1. HfTiC2 (P4/mmm): PET-MAD-S 1.6 (machine-learned potential) volume of the unit cell 45.72 Å³, number of atoms in the cell 4, volume per atom 11.43 Å³
2. C2F6O3 (P-1): rVV10 cell volume V 266.1 Å³, number of formula units Z 2
3. Ti6Al2C (Fm-3m): hybrid DFT (HSE06) conventional cell volume 551.6 Å³, number of atoms in the cell 36
4. La3Ni2Sn7 (Cmmm): SevenNet-l3i5 (machine-learned potential) unit cell volume (24 atoms) 603.5 Å³